Calculated properties

compound, space group, system, theory, result
VSb2S6, "R3, no. 146", -, PBEsol+DMFT, highest long-lived on-site d-electron moment in the paramagnetic (PM) phase 0.357 μB; maximum short-time (τ = 0) d-shell moment 1.862 μB; mass enhancement m*/m 1.183
ZrRu2Sn, Fm-3m, -, PBEsol+DMFT, highest long-lived on-site d-electron moment in the paramagnetic (PM) phase 0.065 μB; maximum short-time (τ = 0) d-shell moment 1.439 μB
Ni2LaGe2, "I4/mmm, no. 139", -, PBEsol+DMFT, highest long-lived on-site d-electron moment in the paramagnetic (PM) phase 0.096 μB; maximum short-time (τ = 0) d-shell moment 0.999 μB; mass enhancement m*/m 1.255
InCu2RhSc4, "R-3m, no. 166", -, PBEsol+DMFT, highest long-lived on-site d-electron moment in the paramagnetic (PM) phase 0.015 μB; maximum short-time (τ = 0) d-shell moment 1.183 μB; mass enhancement m*/m 1.004
MnFe2Si, Fm-3m, "Ru substituting for Fe, 1 in 16", PBEsol+DMFT, highest long-lived on-site d-electron moment in the paramagnetic (PM) phase 2.693 μB; maximum short-time (τ = 0) d-shell moment 3.033 μB
tetragonal GaMn3, -, [001] axis strained uniaxially by +1%, PBEsol+DMFT, highest long-lived on-site d-electron moment in the paramagnetic (PM) phase 2.941 μB; maximum short-time (τ = 0) d-shell moment 3.276 μB
CrHf2B6, "P-31m, no. 162", -, PBEsol+DMFT, highest long-lived on-site d-electron moment in the paramagnetic (PM) phase 1.495 μB; maximum short-time (τ = 0) d-shell moment 2.395 μB
PtV3B4, "Pmmm, no. 47", "+3% (001) biaxial strain, out-of-plane dimension fixed", PBEsol+DMFT, highest long-lived on-site d-electron moment in the paramagnetic (PM) phase 0.354 μB; maximum short-time (τ = 0) d-shell moment 1.853 μB; mass enhancement m*/m 1.299
FeHf6Se2, "P31m, no. 157", -, PBEsol+DMFT, highest long-lived on-site d-electron moment in the paramagnetic (PM) phase 0.223 μB; maximum short-time (τ = 0) d-shell moment 1.739 μB
Ni7Ge, "Fm-3m, no. 225", "Si_Ge defect, substituted fraction x = 1/4", PBEsol+DMFT, highest long-lived on-site d-electron moment in the paramagnetic (PM) phase 0.279 μB; maximum short-time (τ = 0) d-shell moment 1.046 μB
CoHf4Se8, "C2/m, no. 12", -, PBEsol+DMFT, highest long-lived on-site d-electron moment in the paramagnetic (PM) phase 1.805 μB; maximum short-time (τ = 0) d-shell moment 1.924 μB
NiZr3O, "Cmcm, no. 63", -, PBEsol+DMFT, highest long-lived on-site d-electron moment in the paramagnetic (PM) phase 0.052 μB; maximum short-time (τ = 0) d-shell moment 1.059 μB; mass enhancement m*/m 1.057
ZnTi6Si, "Pm-3, no. 200", -, PBEsol+DMFT, highest long-lived on-site d-electron moment in the paramagnetic (PM) phase 0.242 μB; maximum short-time (τ = 0) d-shell moment 1.682 μB; mass enhancement m*/m 1.256
Pd2Ir, "Pnma, no. 62", -, PBEsol+DMFT, highest long-lived on-site d-electron moment in the paramagnetic (PM) phase 0.056 μB; maximum short-time (τ = 0) d-shell moment 0.769 μB; mass enhancement m*/m 1.049
GaRuCrV, "F-43m, no. 216", "(110) slab, 4.2 Å thin film", PBEsol+DMFT, highest long-lived on-site d-electron moment in the paramagnetic (PM) phase 3.042 μB; maximum short-time (τ = 0) d-shell moment 3.428 μB
NiBa4AsO8, "Cmmm, no. 65", -, PBEsol+DMFT, highest long-lived on-site d-electron moment in the paramagnetic (PM) phase 1.060 μB; maximum short-time (τ = 0) d-shell moment 1.394 μB